Calculated properties

According to r2SCAN+rVV10, C9H13ClNO2P in P-1, #2 has an electron effective mass m* of 49.00 m_e.
At the DFT (r2SCAN) level, Ni3Pt2Au in P4/mmm, #123 shows a CIE 1976 lightness of 85, an a* value of 1, a CIELAB b* of 5 and a colour coordinate C* (CIELAB) of 5.
According to r2SCAN+U, Cu2MgMn4(PO4)6 in P1, #1 has a copper 3d occupation number per atom of 9.2, an occupied Cu 3d band centre relative to the VBM of -3.74 eV, a manganese 3d occupation number per atom of 4.9, an occupied Mn 3d band centre relative to the VBM of -3.59 eV, a phosphorus 3p occupation number per atom of 1.0 and an occupied P 3p band centre relative to the VBM of -5.68 eV.
According to DFT (r2SCAN), Sc3RhGa3Si2 in P-62m, #189 has a closest Ga–Si contact distance of 2.53 Å, a closest Rh–Ga contact distance of 2.58 Å and a closest Sc–Rh contact distance of 2.74 Å.